Simulation summary

Ta2RhTe6 in C2/m was studied in r2SCAN+rVV10, where its unscreened plasma energy of the conduction electrons equals 2.90 eV, its lowest principal unscreened plasma frequency equals 1.77 eV, its lowest plasmon frequency equals 18.62 eV, its αs (opaque sample) equals 54 %, its luminous transmittance of a 10 nm thick film equals 40 % and its width of the energy range where the principal components of Re ε differ in sign equals 0.00 eV.
Within r2SCAN, BaMg2Ge in P4/nmm is found to have a Fermi-level DOS projected onto Ba 5d orbitals (per eV per Ba atom) of 0.33, a Fermi-level DOS projected onto Ge 4s orbitals (per eV per Ge atom) of 0.017 and a Fermi-level DOS projected onto Ge 4p orbitals (per eV per Ge atom) of 0.12.